DFT results

rhombohedral BiAsTe3 in R3m, temperature: 300 | Boltzmann equation in r2SCAN+rVV10 | average phonon linewidth-to-frequency ratio at room temperature from the Boltzmann transport equation with r2SCAN 12.46 %
tetragonal CuHg2InSe4 in I-42m, temperature: 300, grain: 20 | Boltzmann equation in r2SCAN+rVV10 | average phonon linewidth-to-frequency ratio at room temperature from the Boltzmann transport equation with r2SCAN 4.93 % | coherence fraction κ_C/(κ_P + κ_C) at room temperature from r2SCAN BTE calculations 9.26 %
K3VO4 in Pnma, temperature: 300 | Boltzmann equation in r2SCAN+rVV10 | average phonon linewidth-to-frequency ratio at room temperature from the Boltzmann transport equation with r2SCAN 11.37 %
tetragonal Sc7In3N2 in I4/mmm, temperature: 300, grain: 20 | Boltzmann equation in r2SCAN | average phonon linewidth-to-frequency ratio at room temperature from the Boltzmann transport equation with r2SCAN 0.75 % | coherence fraction κ_C/(κ_P + κ_C) at room temperature from r2SCAN BTE calculations 1.54 %